Calculated properties

compound & symmetry & method & remark & result \\
\hline
monoclinic FeRh$_3$Sb$_8$ & P2/m, no. 10 & r2SCAN & - & ΔE$_{hull}$ 79 meV/atom; E$_{coh}$ per atom 3.79 eV atom⁻¹; Fermi-level density of states 0.23 per eV per atom; unrenormalized Sommerfeld coefficient γ$_0$ 6.6 mJ/(mol K²); density 8.35 g/cm3; formation energy E$_f$ calculated with spin–orbit coupling (SOC) -0.339 eV atom⁻¹ \\
orthorhombic Ti$_5$Si$_2$P$_2$ & Cmce, no. 64 & r2SCAN & - & ΔE$_{hull}$ 0.0 meV/atom; E$_{coh}$ per atom 5.47 eV atom⁻¹; Fermi-level density of states 0.31 per eV per atom; unrenormalized Sommerfeld coefficient γ$_0$ 6.57 mJ/(mol K²); density 4.41 g/cm3 \\
BaAg2Al5 & Immm & r2SCAN & - & ΔE$_{hull}$ 20 meV/atom; E$_{coh}$ per atom 3.42 eV atom⁻¹; Fermi-level density of states 0.30 per eV per atom; unrenormalized Sommerfeld coefficient γ$_0$ 5.68 mJ/(mol K²); density 4.89 g/cm3 \\
orthorhombic Y$_2$Pd$_3$Sn$_5$ & Cmc2$_1$, no. 36 & r2SCAN & - & ΔE$_{hull}$ 10 meV/atom; E$_{coh}$ per atom 4.38 eV atom⁻¹; Fermi-level density of states 0.42 per eV per atom; unrenormalized Sommerfeld coefficient γ$_0$ 9.8 mJ/(mol K²); density 8.25 g/cm3; formation energy E$_f$ calculated with spin–orbit coupling (SOC) -0.688 eV atom⁻¹ \\
tetragonal SrMgPt$_2$Ga & I$\bar{4}$m2, no. 119 & r2SCAN & - & ΔE$_{hull}$ 20 meV/atom; E$_{coh}$ per atom 4.44 eV atom⁻¹; Fermi-level density of states 0.40 per eV per atom; unrenormalized Sommerfeld coefficient γ$_0$ 4.75 mJ/(mol K²); density 9.24 g/cm3; formation energy E$_f$ calculated with spin–orbit coupling (SOC) -0.864 eV atom⁻¹ \\
CoTeI & Pmmn & r2SCAN+rVV10 & - & ΔE$_{hull}$ 81 meV/atom; E$_{coh}$ per atom 3.13 eV atom⁻¹; Fermi-level density of states 0.28 per eV per atom; unrenormalized Sommerfeld coefficient γ$_0$ 1.98 mJ/(mol K²); density 6.61 g/cm3; formation energy E$_f$ calculated with spin–orbit coupling (SOC) -0.139 eV atom⁻¹ \\
orthorhombic Hf$_4$NiN$_2$ & Cmcm, no. 63 & r2SCAN & - & ΔE$_{hull}$ 0.0 meV/atom; E$_{coh}$ per atom 6.99 eV atom⁻¹; Fermi-level density of states 0.48 per eV per atom; unrenormalized Sommerfeld coefficient γ$_0$ 7.98 mJ/(mol K²); density 13.17 g/cm3; formation energy E$_f$ calculated with spin–orbit coupling (SOC) -1.320 eV atom⁻¹ \\
rhombohedral Na$_4$Ce$_3$SnS$_8$ & R$\bar{3}$m, no. 166 & r2SCAN & - & ΔE$_{hull}$ 17 meV/atom; E$_{coh}$ per atom 4.47 eV atom⁻¹; Fermi-level density of states 0.98 per eV per atom; unrenormalized Sommerfeld coefficient γ$_0$ 37.0 mJ/(mol K²); density 3.79 g/cm3; formation energy E$_f$ calculated with spin–orbit coupling (SOC) -1.777 eV atom⁻¹ \\
orthorhombic Ca$_3$Pd$_2$Zn & Pnma, no. 62 & r2SCAN & - & ΔE$_{hull}$ 33 meV/atom; E$_{coh}$ per atom 3.22 eV atom⁻¹; Fermi-level density of states 0.46 per eV per atom; unrenormalized Sommerfeld coefficient γ$_0$ 6.42 mJ/(mol K²); density 4.51 g/cm3 \\
EuAu2Ge2 & I4/mmm & r2SCAN & - & ΔE$_{hull}$ 0.0 meV/atom; E$_{coh}$ per atom 3.90 eV atom⁻¹; Fermi-level density of states 0.44 per eV per atom; unrenormalized Sommerfeld coefficient γ$_0$ 5.20 mJ/(mol K²); density 11.02 g/cm3; formation energy E$_f$ calculated with spin–orbit coupling (SOC) -0.549 eV atom⁻¹ \\
rhombohedral SrLaSn$_6$ & R$\bar{3}$m, no. 166 & r2SCAN & - & ΔE$_{hull}$ 47 meV/atom; E$_{coh}$ per atom 3.62 eV atom⁻¹; Fermi-level density of states 0.52 per eV per atom; unrenormalized Sommerfeld coefficient γ$_0$ 9.92 mJ/(mol K²); density 6.84 g/cm3; formation energy E$_f$ calculated with spin–orbit coupling (SOC) -0.460 eV atom⁻¹ \\
Nd3Pt2 & R-3 & r2SCAN & 4f levels left out & ΔE$_{hull}$ 10 meV/atom; Fermi-level density of states 0.90 per eV per atom; unrenormalized Sommerfeld coefficient γ$_0$ 10.60 mJ/(mol K²); density 10.31 g/cm3; formation energy E$_f$ calculated with spin–orbit coupling (SOC) -1.019 eV atom⁻¹ \\
orthorhombic TiFe$_5$ & Cmmm, no. 65 & r2SCAN & - & ΔE$_{hull}$ 31 meV/atom; E$_{coh}$ per atom 4.75 eV atom⁻¹; Fermi-level density of states 0.65 per eV per atom; unrenormalized Sommerfeld coefficient γ$_0$ 9.24 mJ/(mol K²); density 7.44 g/cm3 \\
monoclinic Ca8IrBi2 & C2/m & r2SCAN & - & ΔE$_{hull}$ 101 meV/atom; E$_{coh}$ per atom 3.11 eV atom⁻¹; Fermi-level density of states 0.38 per eV per atom; unrenormalized Sommerfeld coefficient γ$_0$ 9.8 mJ/(mol K²); density 4.37 g/cm3; formation energy E$_f$ calculated with spin–orbit coupling (SOC) -0.512 eV atom⁻¹ \\
tetragonal Mg$_4$VRh$_5$ & P4/mmm, no. 123 & r2SCAN & - & ΔE$_{hull}$ 43 meV/atom; E$_{coh}$ per atom 4.37 eV atom⁻¹; Fermi-level density of states 0.52 per eV per atom; unrenormalized Sommerfeld coefficient γ$_0$ 12.3 mJ/(mol K²); density 7.60 g/cm3 \\
hexagonal Sc$_5$Ru$_3$ & P6$_3$/mcm, no. 193 & r2SCAN & - & ΔE$_{hull}$ 93 meV/atom; E$_{coh}$ per atom 5.33 eV atom⁻¹; Fermi-level density of states 0.67 per eV per atom; unrenormalized Sommerfeld coefficient γ$_0$ 12.72 mJ/(mol K²); density 5.82 g/cm3 \\
tetragonal LaPdAl$_3$ & I4mm, no. 107 & r2SCAN & - & ΔE$_{hull}$ 0.0 meV/atom; E$_{coh}$ per atom 4.51 eV atom⁻¹; Fermi-level density of states 0.47 per eV per atom; unrenormalized Sommerfeld coefficient γ$_0$ 5.55 mJ/(mol K²); density 5.30 g/cm3 \\
trigonal Hf$_6$CO & P$\bar{3}$1c, no. 163 & r2SCAN & - & ΔE$_{hull}$ 43 meV/atom; E$_{coh}$ per atom 7.07 eV atom⁻¹; Fermi-level density of states 0.22 per eV per atom; unrenormalized Sommerfeld coefficient γ$_0$ 4.16 mJ/(mol K²); density 12.9 g/cm3; formation energy E$_f$ calculated with spin–orbit coupling (SOC) -0.992 eV atom⁻¹ \\
monoclinic Fe$_6$Rh$_5$Pt & P2/m, no. 10 & r2SCAN & - & ΔE$_{hull}$ 31 meV/atom; E$_{coh}$ per atom 5.29 eV atom⁻¹; Fermi-level density of states 0.72 per eV per atom; unrenormalized Sommerfeld coefficient γ$_0$ 20.5 mJ/(mol K²); density 10.68 g/cm3; formation energy E$_f$ calculated with spin–orbit coupling (SOC) -0.217 eV atom⁻¹ \\
CuTiSn2Se5 & Cmc21 & r2SCAN+rVV10 & - & ΔE$_{hull}$ 61 meV/atom; E$_{coh}$ per atom 3.93 eV atom⁻¹; Fermi-level density of states 0.20 per eV per atom; unrenormalized Sommerfeld coefficient γ$_0$ 4.14 mJ/(mol K²); density 5.91 g/cm3; formation energy E$_f$ calculated with spin–orbit coupling (SOC) -0.646 eV atom⁻¹ \\
tetragonal Zr$_5$RhZn$_4$ & P4/mmm, no. 123 & r2SCAN & - & ΔE$_{hull}$ 20 meV/atom; E$_{coh}$ per atom 4.39 eV atom⁻¹; Fermi-level density of states 0.42 per eV per atom; unrenormalized Sommerfeld coefficient γ$_0$ 10.0 mJ/(mol K²); density 7.48 g/cm3 \\
orthorhombic CeIrAl & Pnma, no. 62 & r2SCAN & - & ΔE$_{hull}$ 0.0 meV/atom; E$_{coh}$ per atom 5.83 eV atom⁻¹; Fermi-level density of states 0.97 per eV per atom; unrenormalized Sommerfeld coefficient γ$_0$ 6.84 mJ/(mol K²); density 10.1 g/cm3; formation energy E$_f$ calculated with spin–orbit coupling (SOC) -0.931 eV atom⁻¹ \\
rhombohedral Ni$_3$Rh$_3$Se$_8$ & R$\bar{3}$m, no. 166 & r2SCAN & - & ΔE$_{hull}$ 0.0 meV/atom; E$_{coh}$ per atom 4.06 eV atom⁻¹; Fermi-level density of states 0.54 per eV per atom; unrenormalized Sommerfeld coefficient γ$_0$ 17.8 mJ/(mol K²); density 7.18 g/cm3 \\
Zr6In2N & Fm-3m & r2SCAN & - & ΔE$_{hull}$ 79 meV/atom; E$_{coh}$ per atom 5.50 eV atom⁻¹; Fermi-level density of states 0.91 per eV per atom; unrenormalized Sommerfeld coefficient γ$_0$ 19.35 mJ/(mol K²); density 7.19 g/cm3 \\
tetragonal Sr$_4$GaP$_4$ & P4$_2$/nmc, no. 137 & r2SCAN+rVV10 & - & ΔE$_{hull}$ 77 meV/atom; E$_{coh}$ per atom 3.91 eV atom⁻¹; Fermi-level density of states 0.57 per eV per atom; unrenormalized Sommerfeld coefficient γ$_0$ 12.06 mJ/(mol K²); density 3.72 g/cm3 \\
monoclinic RbFePuS$_3$ & P2$_1$/m, no. 11 & r2SCAN+rVV10 & - & ΔE$_{hull}$ 37 meV/atom; E$_{coh}$ per atom 4.59 eV atom⁻¹; Fermi-level density of states 0.12 per eV per atom; unrenormalized Sommerfeld coefficient γ$_0$ 1.68 mJ/(mol K²); density 4.97 g/cm3; formation energy E$_f$ calculated with spin–orbit coupling (SOC) -1.466 eV atom⁻¹ \\
monoclinic Y$_2$ZnSn & P2$_1$/m, no. 11 & r2SCAN & - & ΔE$_{hull}$ 66 meV/atom; E$_{coh}$ per atom 3.89 eV atom⁻¹; Fermi-level density of states 0.67 per eV per atom; unrenormalized Sommerfeld coefficient γ$_0$ 6.36 mJ/(mol K²); density 5.83 g/cm3; formation energy E$_f$ calculated with spin–orbit coupling (SOC) -0.653 eV atom⁻¹ \\
tetragonal Cs$_3$In$_2$Br$_7$ & I4/mmm, no. 139 & r2SCAN+rVV10 & - & ΔE$_{hull}$ 43 meV/atom; E$_{coh}$ per atom 3.00 eV atom⁻¹; Fermi-level density of states 0.17 per eV per atom; unrenormalized Sommerfeld coefficient γ$_0$ 4.8 mJ/(mol K²); density 4.30 g/cm3 \\
orthorhombic Mn$_4$RhPd$_3$ & Pmmm, no. 47 & r2SCAN & - & ΔE$_{hull}$ 6 meV/atom; E$_{coh}$ per atom 4.35 eV atom⁻¹; Fermi-level density of states 0.37 per eV per atom; unrenormalized Sommerfeld coefficient γ$_0$ 6.96 mJ/(mol K²); density 9.17 g/cm3 \\
rhombohedral ThPa$_4$O$_{10}$ & R$\bar{3}$m, no. 166 & r2SCAN & - & ΔE$_{hull}$ 10 meV/atom; E$_{coh}$ per atom 7.89 eV atom⁻¹; Fermi-level density of states 0.34 per eV per atom; unrenormalized Sommerfeld coefficient γ$_0$ 12.2 mJ/(mol K²); density 10.6 g/cm3; formation energy E$_f$ calculated with spin–orbit coupling (SOC) -3.912 eV atom⁻¹ \\
tetragonal ScNi$_{15}$Al$_4$ & P4/mmm, no. 123 & r2SCAN & - & ΔE$_{hull}$ 8 meV/atom; E$_{coh}$ per atom 4.82 eV atom⁻¹; Fermi-level density of states 0.55 per eV per atom; unrenormalized Sommerfeld coefficient γ$_0$ 26.0 mJ/(mol K²); density 7.63 g/cm3 \\
orthorhombic Li$_2$Tl & Cmcm, no. 63 & r2SCAN & - & ΔE$_{hull}$ 0.0 meV/atom; E$_{coh}$ per atom 2.02 eV atom⁻¹; Fermi-level density of states 0.27 per eV per atom; unrenormalized Sommerfeld coefficient γ$_0$ 1.92 mJ/(mol K²); density 6.38 g/cm3; formation energy E$_f$ calculated with spin–orbit coupling (SOC) -0.315 eV atom⁻¹ \\